| Compound | Space group | Case | Functional | Remark | Result | expt. |
|---|---|---|---|---|---|---|
| rock-salt NaH | - | - | revTPSS | - | hole effective mass (harmonic mean over directions) 1.529 mₑ | - |
| PbSnO2 | Pma2 | +1% biaxial strain in the (001) plane | DFT (LDA) | - | hole effective mass (harmonic mean over directions) 1.183 mₑ; energy relative to the unstrained structure 1.359 meV atom⁻¹; average in-plane stress (tensile positive) 1.190 GPa | - |
| InGaAl2SbAs3 | Amm2, no. 38 | - | DFT-PBEsol | - | hole effective mass (harmonic mean over directions) 0.113 mₑ | - |
| Ge3SiO8 | R-3, no. 148 | - | DFT-PBEsol | doubtful | hole effective mass (harmonic mean over directions) 0.873 mₑ | - |
| Ga2AlN3 | Imm2 | - | RPBE+D3 | - | hole effective mass (harmonic mean over directions) 0.475 mₑ | - |
| Na2NiTiO4 | P2/m, no. 10 | - | DFT-PBE | doubtful | hole effective mass (harmonic mean over directions) 1.338 mₑ | - |
| hawleyite (CdS) | - | under 2 GPa | DFT (LDA) | - | hole effective mass (harmonic mean over directions) 0.251 mₑ | CdS (wurtzite, zincblende) at ambient pressure: hole mass 0.8 m_e (300 K) |
| Cd5HgS6 | P3m1, no. 156 | - | DFT-PBEsol | - | hole effective mass (harmonic mean over directions) 0.283 mₑ | - |
| ZrTi3O8 | P-4m2, no. 115 | (110)-plane biaxial strain: -2.4% | rev-vdW-DF2 | doubtful | hole effective mass (harmonic mean over directions) 1.842 mₑ | - |
| GeC | R-3m, no. 166 | ε_[1-100] = +1%, uniaxial | DFT (LDA) | - | hole effective mass (harmonic mean over directions) 0.315 mₑ | - |
| zinc-blende AlP | F-43m, no. 216 | under 0.5 GPa | DFT (LDA) | - | hole effective mass (harmonic mean over directions) 0.348 mₑ | - |
| InGaAl4As6 | P3m1, no. 156 | - | GLLB-SC | - | hole effective mass (harmonic mean over directions) 0.282 mₑ | - |
| zinc-blende GaP | - | (001)-plane biaxial strain: -0.8% | DFT-r2SCAN | - | hole effective mass (harmonic mean over directions) 0.229 mₑ; energy relative to the unstrained structure 1.237 meV atom⁻¹; average in-plane stress (tensile positive) -1.244 GPa | unstrained GaP (F-43m): hole mass 0.6 m_e (weighted average) |
| wurtzite BP | P63mc | at 4 GPa | PBE+D3(BJ) | - | hole effective mass (harmonic mean over directions) 0.368 mₑ | - |
| Rb4PdPtC4 | C2/m, no. 12 | shear strain of +4.5% between the [010] and [100] directions | DFT-PBEsol | doubtful | hole effective mass (harmonic mean over directions) 0.522 mₑ | - |
| Al2AsSb | P-4m2, no. 115 | (001)-plane biaxial strain: +0.75% | DFT-PBE | - | hole effective mass (harmonic mean over directions) 0.196 mₑ | - |